Calculated properties

## MgPd₄Cu in C2/m
r2SCAN meta-GGA results
energy above the convex hull: 36 meV atom⁻¹
cohesion energy: 3.99 eV per atom
N(EF): 0.45 per eV per atom
band-structure Sommerfeld coefficient γ_band: 6.30 mJ/(mol K²)
density ρ: 9.82 g/cm^3

## Zr₆CuSn in Pm3̄
PBEsol+DMFT results
γ: 6.192 mJ/(mol K²)